Simulation summary

Ba3CaSr8 (space group #162) was studied in r2SCAN meta-GGA, where its electrons per atom (filled shells, Ba 5p) equals 6.0 and its band centre from the Fermi level (filled shells, Ba 5p) equals -14.62 eV.
Ca2GaIn2 (space group #12) was studied in r2SCAN meta-GGA, where its states at the Fermi level equals 0.28 per eV per atom.
monolayer α-In2Se3 (octahedral In down) on TaS2 was studied in r²SCAN+rVV10, where its unrelaxed work of separation equals 0.252 J/m², its spacing equals 3.332 Å, its work function of the contact equals 6.134 eV and its change of vacuum level on adding the sheet equals -1.464 eV.
Al2O6W (space group #162) was studied in PET-OMat-S (machine-learned potential), where its lowest optical phonon at the zone centre (negative if imaginary) equals 261.7 cm⁻¹.
Within HSE06 hybrid DFT, Hf2NiSbTi4 (space group #6) (-0.8% equibiaxial strain in (100)) is found to have a computed band gap of 0.00 eV.
alpha-Zn2V2O7 (space group C2/c) (at 4.5 GPa) was studied in vdW-DF-cx, where its mean electron mass equals 1.37 electron masses.
orthorhombic copper germanate (space group #51) was studied in rVV10 (remark: not the ground state), where its lowest optical phonon at the zone centre (negative if imaginary) equals 57.88 cm⁻¹.
NaMnSi2O6 (space group C2/c) was studied in r²SCAN+U, where its effective density of valence states at 300 K equals 3.4e+20 per cm³, its distance to the next valence band of its spin equals 0.22 eV and its distance to the valence top of the other spin equals 1.32 eV.
Holes in Li2CN2 (lithium carbodiimide) (space group #139) was studied in HSE06 with spin–orbit coupling, where its highest power factor over relaxation time (300 K) equals 14 ×10¹⁰ W/(m K² s), its highest power factor over relaxation time (600 K) equals 37 ×10¹⁰ W/(m K² s) and its highest power factor over relaxation time (900 K) equals 61 ×10¹⁰ W/(m K² s).
Cr2NaO8Pa (space group #119) was studied in r2SCAN meta-GGA, where its hole mass (in the ab plane) equals 12 m_e and its hole mass (along c) equals 46 m_e.
Within PET-MAD-S 1.6 (machine-learned potential), ordered AlAs0.5Sb0.5 (space group #122) (-1.2% equibiaxial strain in (001)) is found to have a mean lattice thermal conductivity at 300 K of 31.91 W/(m K), a lattice thermal conductivity across the c axis at 300 K of 32.50 W/(m K), a lattice thermal conductivity along the c axis at 300 K of 30.73 W/(m K) and a mean lattice thermal conductivity at 300 K with a single isotope of each element of 32.41 W/(m K).
The (110) face of C2UV (space group #62) was studied in r2SCAN meta-GGA, where its work function equals 3.38 eV.